Tl3Sc2US6 [C2/m] / r²SCAN / formation energy relative to the convex hull 23 meV per atom / energy of cohesion 4.63 eV atom⁻¹ / volumetric mass density 6.34 g cm⁻³ / DFT+SOC formation energy -1.466 eV atom⁻¹
Rb3USb3Se8 [R-3m] / r2SCAN+rVV10 / formation energy relative to the convex hull 27 meV per atom / energy of cohesion 3.50 eV atom⁻¹ / volumetric mass density 5.11 g cm⁻³ / DFT+SOC formation energy -0.926 eV atom⁻¹
Ac2CdN2Br2 [C2/m] / r2SCAN+rVV10 / formation energy relative to the convex hull 12 meV per atom / energy of cohesion 4.63 eV atom⁻¹ / volumetric mass density 7.13 g cm⁻³ / DFT+SOC formation energy -1.543 eV atom⁻¹
Ba2InCmTe5 [Cmc21, #36] / r2SCAN+rVV10 / formation energy relative to the convex hull 0.0 meV per atom / energy of cohesion 4.17 eV atom⁻¹ / volumetric mass density 6.42 g cm⁻³ / total magnetic moment 0.00 μB per formula unit / DFT+SOC formation energy -1.522 eV atom⁻¹
In4SnSe4 [Pa-3, #205] / r2SCAN+rVV10 / formation energy relative to the convex hull 0.0 meV per atom / energy of cohesion 3.36 eV atom⁻¹ / volumetric mass density 5.70 g cm⁻³ / DFT+SOC formation energy -0.598 eV atom⁻¹
Fr2KSbBr6 [Fm-3m, #225] / r2SCAN+rVV10 / formation energy relative to the convex hull 35 meV per atom / volumetric mass density 4.52 g cm⁻³ / DFT+SOC formation energy -1.485 eV atom⁻¹
RbTl2VBr8 [P2/m, #10] / r2SCAN+rVV10 / formation energy relative to the convex hull 79 meV per atom / energy of cohesion 2.88 eV atom⁻¹ / volumetric mass density 5.11 g cm⁻³ / DFT+SOC formation energy -1.001 eV atom⁻¹
PbCoHBP2O9 [P-1, #2] / r2SCAN+U / formation energy relative to the convex hull 0.0 meV per atom / volumetric mass density 4.73 g cm⁻³ / DFT+SOC formation energy -2.153 eV atom⁻¹
IrO2H5Cl6 [C2/c, #15] / r2SCAN+rVV10 / formation energy relative to the convex hull 0.0 meV per atom / energy of cohesion 3.18 eV atom⁻¹ / volumetric mass density 3.35 g cm⁻³ / DFT+SOC formation energy -0.844 eV atom⁻¹
ordered ZrI0.5Cl2.5 [Amm2, #38] / r2SCAN+rVV10 / formation energy relative to the convex hull 13 meV per atom / energy of cohesion 4.43 eV atom⁻¹ / volumetric mass density 3.46 g cm⁻³ / DFT+SOC formation energy -1.933 eV atom⁻¹
Sr3Ga10GeO20 [C2/m] / r²SCAN / formation energy relative to the convex hull 7 meV per atom / energy of cohesion 5.09 eV atom⁻¹ / volumetric mass density 5.16 g cm⁻³
BaSrCoF6 [P-31c, #163] / r2SCAN+U / formation energy relative to the convex hull 108 meV per atom / volumetric mass density 4.08 g cm⁻³
C14H12B2F8N2O2 [P21/c, #14] / r2SCAN+rVV10 / formation energy relative to the convex hull 220 meV per atom / energy of cohesion 5.17 eV atom⁻¹ / volumetric mass density 1.80 g cm⁻³
CsK2IrO4 [I4/mmm] / r²SCAN / formation energy relative to the convex hull 55 meV per atom / energy of cohesion 3.94 eV atom⁻¹ / volumetric mass density 4.90 g cm⁻³ / DFT+SOC formation energy -1.331 eV atom⁻¹
C8H12Cl2N2O2 [P-1] / r2SCAN+rVV10 / formation energy relative to the convex hull 273 meV per atom / energy of cohesion 4.44 eV atom⁻¹ / volumetric mass density 1.61 g cm⁻³
Rb11O5I [C2/m, #12] / r2SCAN+rVV10 / formation energy relative to the convex hull 80 meV per atom / energy of cohesion 2.58 eV atom⁻¹ / volumetric mass density 3.86 g cm⁻³ / DFT+SOC formation energy -1.122 eV atom⁻¹